Compound; Space group; System; Functional; Remark; Result; measured
ZrO2; Pca21; Ce on Zr's site; r2SCAN with HSE06 band edges; further charges may be stable; "zero-phonon energy for hole capture at a centre of charge -1 3.68 eV; average vibrational quantum for hole capture by a center of charge -1 74 meV; photoluminescence peak energy for radiative recombination of a valence-band hole with the defect in charge state -1 2.79 eV"; -
LaSc3TaCN4; C2/m; (100) surface; r²SCAN; -; WF 1.95 eV; -
Ba₂Pd(PO₄)₂; C2/m; calculated at 300 K; r²SCAN; -; "wavenumber below which vibrational modes carry 50% of the heat current 47 cm-1; wavenumber below which vibrational modes carry 90% of the heat current 144 cm-1"; -
SnS; Cmcm; electrons as charge carriers; r2SCAN with spin–orbit coupling; The undoped crystal's own electrons and holes change the coefficient by 10 μV/K or more up to 10¹⁸ per cm³ at 900 K, and the second set's often at heavier doping and lower temperature too. Those values hang on the gap, and on giving electrons and holes the same relaxation time. r2SCAN usually makes a gap too narrow. HSE06 gives these bands a gap of 1.31 eV; "peak thermoelectric power factor per relaxation time at 300 K 6.3 ×10¹⁰ W/(m K² s); peak thermoelectric power factor per relaxation time at 600 K 19 ×10¹⁰ W/(m K² s); peak thermoelectric power factor per relaxation time at 900 K 42 ×10¹⁰ W/(m K² s)"; -
Ag₄Zn; Immm; -; GGA-PBEsol; -; elastic-constant Debye temperature TD 214.2 K; -
La4Si2O7S3; I41/amd; at 300 K; r²SCAN; -; "a-axis κph within one 100 nm crystallite 1.5 W/(m K); κL along b in a single 100 nm grain 1.5 W/(m K); intragranular κ_lat along the c axis (grain size 100 nm) 1.1 W/(m K)"; -
rock-salt MgSe; -; -; HSE06+D3; -; ΔEf -1.50 eV per atom; formation enthalpy -272 kJ/mol, or -1.41 eV/atom (NaCl type (B1), 298 K)
Al/BP(001) stack; -; -; r2SCAN with HSE06 band edges; "this method failed a lab check: a barrier's change between two contacts on one III–V crystal; this method failed a lab check: a barrier's change between two nitrides or other such compounds on Si or Ge"; "n-type SBH 0.85 eV; p-type SBH 1.09 eV"; -
Sn₃Sb₄; P4̄3m; -; r2SCAN+rVV10 shifted to the HSE06 gap; -; "static refractive index n(0) 4.51; optical dielectric constant 20.3; n(589 nm) 4.88; direct optical absorption onset E_onset at 1 μm⁻¹ 0.59 eV; computed blueshift of the absorption onset from the bandgap 0.25 eV; direct optical absorption onset E_onset at 10 μm⁻¹ 1.31 eV"; -
HgCd₃S₃Te; P3m1; in the HgMg₃S₃Te lattice; MACE-MPA-0 (machine-learned potential); -; incompressibility 60 GPa; -
Al(HPO₄)(H₂PO₄)·H₂O; P2₁/c; -; r2SCAN+rVV10 shifted to the HSE06 gap; -; "direct optical absorption onset E_onset at 1 μm⁻¹ 8.68 eV; computed blueshift of the absorption onset from the bandgap 0.94 eV; direct optical absorption onset E_onset at 10 μm⁻¹ 9.55 eV; optical absorption coefficient for vertical transitions at a wavelength of 589 nm 0.00 per μm; theoretical maximum power conversion efficiency of a 0.5 μm thick solar cell from direct absorption 0.0 %"; -
CuV₂O₆; P1̄; -; r2SCAN+DMFT at 600 K; -; DMFT magnetic-ion character of the band-edge states (lesser of the two edge values, 0 if there is no gap or a broad band defines it) 24 %; -
Mg2GaSbN4; Pc; -; AFQMC on the volume (with the RPA's size correction); -; "V0 (AFQMC) 12.95 Å³/atom; relative AFQMC correction to the equilibrium volume 0.5 %; auxiliary-field QMC bulk modulus B 135.4 GPa"; -
La₂Au₃Ga₄Al; P4̄m2; -; r²SCAN; -; "lanthanum electric field gradient (Vzz) 7.04 ×10²¹ V/m²; η of the EFG at La 0.17; absolute value of eQV_zz/h at the lanthanum nucleus 35.1 MHz; highest zero-field quadrupole resonance frequency of the La nuclei 7.49 MHz; aluminum electric field gradient (Vzz) -2.25 ×10²¹ V/m²; η of the EFG at Al 0.00"; -
CdZn₄Se₅; R3m; N replacing Se, position 3a, x/a = 0, y/b = 0, z/c = 0.64; HSE; further charges may be stable; "ε(0/-1) − Ev 0.31 eV; Ec − ε(0/-1) 1.60 eV"; -
ZnFe₂Sb₂O₈(OH)₂; P2₁/c; -; HSE06, on the structure from r2SCAN+U, of the electrons alone, at long wavelengths; -; "HSE06 refractive index 1.967; Δn (HSE06) 0.045"; -